Compound  Symmetry  Theory  Remark  Formation energy [eV per atom]  observed
Ag2 Ba4 Ga1  No. 166  DFT (r2SCAN)  -  -0.26  -
FeSO4  Pnma  vdW-DF-cx  -  -1.25  FeSO4 (phase not stated): formation enthalpy -928 kJ/mol (298 K)
C2H4N4O2S2  No. 14  r²SCAN+rVV10  -  -0.25  -
ScPtNiCu  Pmmm  optB88-vdW  doubtful: it includes the strain energy of another functional's geometry  -0.69  -
Mn2VS4  C2/m  r²SCAN+rVV10  -  -1.08  -
Al1 C4 Hf2 Zr1  No. 47  DFT (r2SCAN)  -  -0.64  -
Pt2 Se3  No. 63  DFT (r2SCAN)  doubtful: it includes the strain energy of another functional's geometry  -0.27  -
Cu1 Se1 Y2  No. 63  r²SCAN+rVV10  -  -1.15  -